DFT results

compound & symmetry & system & theory & remark & result \\
\hline
Sc$_4$Co$_3$Pt intermetallic & Pmmm & - & r2SCAN & - & avg. Bader vol. (Sc) 10.6 Å³; avg. Bader vol. (Co) 20.3 Å³; avg. Bader vol. (Pt) 25.8 Å³ \\
ordered RbNaTe$_{0.5}$S$_{0.5}$ & P4mm & - & r²SCAN+rVV10 & - & energy separation between the two highest valence bands 0.00 eV \\
Sb$_4$As$_2$Se$_3$(20$\bar{1}$) slab & C2/m & - & r²SCAN+rVV10 & - & surface formation energy 0.30 J/m2 \\
InP$_3$O$_9$ & Cc & - & r2SCAN & signs depend on the cell's orientation & SHG coefficient d$_{32}$ -0.78 pm/V; SHG coefficient d$_{33}$ 0.74 pm/V; SHG coefficient d$_{11}$ -0.19 pm/V; SHG coefficient d$_{31}$ 0.17 pm/V; SHG coefficient d$_{13}$ 0.15 pm/V; SHG coefficient d$_{12}$ -0.08 pm/V \\
Rb3HfS3 & C2/m & - & r²SCAN+rVV10 & - & atomisation energy per atom including spin-orbit effects 4.07 eV/atom \\
niobium molybdenum silicide NbMoSi & Pnma & - & r2SCAN & - & DOS(E$_F$) 0.67 per eV per atom \\
Pm-3m FeNi3(111) on R-3m Sb(0001) & - & - & r²SCAN+rVV10 & - & ideal work of separation (W$_{sep}$) 1.75 J/m2; minimum interfacial distance 2.56 Å; work function difference (FeNi$_3$ minus Sb) 0.85 eV \\
KY3F10 & Fm-3m & - & HSE06 & - & theoretical VBM–CBM gap 9.16 eV \\
scandium tin sulfide Sc$_6$SnS$_4$ & Cmcm & - & r2SCAN & - & imaginary part of the interband dielectric function at 0.5 eV 82; imaginary part of the interband dielectric function at 0.75 eV 44; imaginary part of the interband dielectric function at 1 eV 30; imaginary part of the interband dielectric function at 1.25 eV 25; imaginary part of the interband dielectric function at 1.5 eV 19; imaginary part of the interband dielectric function at 2 eV 6.9 \\
europium hafnium sulfide EuHfS$_3$ & Pnma & 151Eu Mössbauer spectrum & r2SCAN & - & Eu Mössbauer isomer shift with respect to EuF$_3$ -11.1 mm/s; Eu quadrupole coupling constant -9.36 mm/s; electric field gradient V$_{zz}$ at Eu -7.44 ×10²¹ V/m²; Eu-site field-gradient asymmetry parameter 0.28 \\
copper rhodium tin sulfide CuRhSnS$_4$ & Imma & - & Boltzmann equation in the hybrid HSE06 & - & coherence (tunnelling) conductivity normalised to total κ$_L$ at room temperature (HSE06 + BTE) 2.72 %; ratio of maximum to minimum directional lattice thermal conductivity at room temperature from the Boltzmann transport equation with HSE06 1.11; κ$_L$ along the lowest-κ direction at room temperature (HSE06, BTE) 6.23 W/(m·K); HSE06 average phonon linewidth-to-frequency ratio at room temperature 1.5 %; orientation-averaged phonon thermal conductivity at room temperature calculated with the HSE06 hybrid functional 6.55 W/(m·K) \\
MgPbHg2S4 & Cm & - & SevenNet-l3i5 (machine-learned potential) & - & minimum optical phonon frequency ω$_{min}$ at the Γ point (imaginary modes negative) 21.74 cm⁻¹ \\
NaCaBi intermetallic & P$\bar{6}$2m & - & r²SCAN+rVV10 shifted to the HSE06 gap & - & n(0) 3.26; high-frequency dielectric constant 10.6; RI at 589 nm 4.58; Δn(λ → ∞) 0.012; Δn at 589 nm 1.008; direct-transition absorption onset at α = 1 × 10⁴ cm⁻¹ 1.03 eV \\
C$_{24}$H$_{22}$CoN$_8$O$_4$S$_2$ & P$\bar{1}$ & - & r²SCAN+rVV10 shifted to the HSE06 gap & - & refractive index at 589 nm in a direction 7° from the a axis 1.66; principal refractive index at 589 nm (20° from b) 1.86; 589 nm refractive index for polarization 19° off the c-axis 1.97 \\
VFe4 & I4/m & - & r2SCAN & - & V local moment -1.64 μB; Fe local moment 2.63 μB \\
silver copper platinum oxide Ag$_2$CuPtO$_4$ & P2/m & - & r²SCAN+U & - & mean net atomic charge of Ag from Bader analysis 0.57 e; mean net atomic charge of Cu from Bader analysis 1.09 e; mean net atomic charge of Pt from Bader analysis 1.66 e; mean net atomic charge of O from Bader analysis -0.97 e \\
Rb$_3$Br$_2$Cl & P$\bar{3}$m1 & - & HSE06 & - & theoretical VBM–CBM gap 5.63 eV \\
tetragonal NbP (101) on top of zircon-type ZrSiO$_4$ (100) & - & - & r²SCAN+rVV10 & - & minimum interfacial distance 2.09 Å; interface dipole 0.13 eV \\
nickel indium tin selenide Ni$_3$InSnSe$_2$ & R$\bar{3}$m & - & r2SCAN & - & elastic constant C$_{11}$ 121 GPa; elastic constant C$_{12}$ 55.1 GPa; elastic constant C$_{13}$ 57.7 GPa; elastic constant C$_{33}$ 161 GPa; elastic constant C$_{44}$ 45.2 GPa; elastic constant C$_{14}$ -12.7 GPa \\
MnRu3Si4 & P1 & - & PBEsol+DMFT at 600 K with a fixed double counting & - & minimum of the magnetic-ion character at the VBM and at the CBM (DMFT, 0 if gapless or if the gap is set by a wide band) 0.00 % \\
C₈H₂₃AgN₂O₅ & No. 2 & - & r²SCAN+rVV10 & - & elastic constant C$_{45}$ 0.1 GPa; elastic constant C$_{46}$ 1.1 GPa; elastic constant C$_{56}$ -0.7 GPa \\
neodymium aluminum hydride NdAlH$_6$ & R$\bar{3}$m & - & r2SCAN & 4f levels left out & dE_g/dP 18.5 meV/GPa; theoretical change in band gap per unit volumetric strain -1.34 eV; theoretical slope of the minimum direct gap vs. ln(V/V$_0$) -0.49 eV; hydrostatic bulk modulus 72.5 GPa \\
ordered Ga$_{0.75}$Al$_{0.25}$N & Pm & - & r2SCAN & - & r2SCAN-BTE phonon thermal conductivity at room temperature, maximised over all directions 164.85 W/(m·K) \\
CrRh$_2$Ir intermetallic & Ama2 & - & r2SCAN & - & Cr-site μ$_{spin}$ magnitude (incl. SOC) 2.41 μB \\
bismuth manganese palladium oxide Bi$_2$MnPdO$_6$ & R3 & - & r²SCAN+U & - & convex hull distance ΔE$_{hull}$ 108 meV per atom; density 8.69 g/cm³; E$_{form}$ (SOC) -1.202 eV/atom \\
Rh$_2$In$_3$ intermetallic & P$\bar{3}$m1 & - & HISS & - & minimum optical phonon frequency ω$_{min}$ at the Γ point (imaginary modes negative) 109.5 cm⁻¹ \\
amorphous Si20In13Te67 & - & - & r²SCAN+rVV10 & a learned potential made the glass & harmonic specific heat at 100 K 0.171 J g⁻¹ K⁻¹; harmonic specific heat at 150 K 0.196 J g⁻¹ K⁻¹; harmonic specific heat at 200 K 0.210 J g⁻¹ K⁻¹; harmonic specific heat at 250 K 0.217 J g⁻¹ K⁻¹; harmonic specific heat at room temperature 0.222 J g⁻¹ K⁻¹; harmonic specific heat at 400 K 0.228 J g⁻¹ K⁻¹ \\
La$_6$CoRh$_2$Pd intermetallic & R3 & - & r2SCAN & - & elastic constant C$_{11}$ 58.1 GPa; elastic constant C$_{12}$ 34.5 GPa; elastic constant C$_{13}$ 31.2 GPa; elastic constant C$_{33}$ 67.4 GPa; elastic constant C$_{44}$ 13.8 GPa; elastic constant C$_{14}$ -0.1 GPa \\
sodium indium bromide NaInBr$_2$ & Fd$\bar{3}$m & - & r²SCAN+rVV10 & - & magnitude of C$_Q$(In) 20.7 MHz; highest zero-field quadrupole resonance frequency of the In nuclei 3.46 MHz; electric field gradient V$_{zz}$ at Br -0.37 ×10²¹ V/m²; Br-site field-gradient asymmetry parameter 0.00; magnitude of C$_Q$(Br) 2.76 MHz; highest zero-field quadrupole resonance frequency of the Br nuclei 1.38 MHz \\
calcium niobium oxide CaNb$_2$O$_6$ & C2/m & in the SrNb$_2$O$_6$ lattice & PBEsol+DMFT & - & theoretical VBM–CBM gap 4.75 eV \\
neodymium rhenium carbide Nd$_{12}$Re$_5$C$_{15}$ & P$\bar{6}$2m & - & r2SCAN & - & unscreened free-carrier plasma energy ħω_p 1.20 eV; smallest eigenvalue of the unscreened plasma frequency tensor 0.97 eV; energy of the lowest-lying plasmon 14.57 eV; solar absorptance of an opaque sample 57 %; T$_{vis}$ of a 10 nm film 31 %; hyperbolic window width 0.00 eV \\
K3Nd3PaS8 & R-3m & - & r²SCAN+rVV10 & - & hole effective density of states (Nv) at room temperature 6.4e+20 per cm³; separation of the two highest valence bands in the VBM spin channel 2.31 eV; energy distance to the opposite-spin VBM 2.32 eV \\